DFT results

Compound & Symmetry & Method & Electronic DOS at the Fermi energy [per eV per atom] \\
\hline
Au$_2$Ag$_3$Ba$_3$ & Cmcm & DFT (r2SCAN) & 0.45 \\
PdNa$_3$O$_4$ & P2/c & DFT (r2SCAN) & 0.53 \\
Cu$_4$CaAs$_3$ & P4/mmm & DFT (r2SCAN) & 0.26 \\
Ga$_6$MoHf & P4/mmm & DFT (r2SCAN) & 0.35 \\
Au$_4$CuSr$_2$Si$_3$ & P$\bar{4}$m2 & DFT (r2SCAN) & 0.32 \\
Ca5Ir2 & C2/c & DFT (r2SCAN) & 0.39 \\
Al$_6$Mn$_2$Zr$_3$ & Pmmn & DFT (r2SCAN) & 0.58 \\
La$_4$GeBiN & Cmcm & r2SCAN+rVV10 & 0.51 \\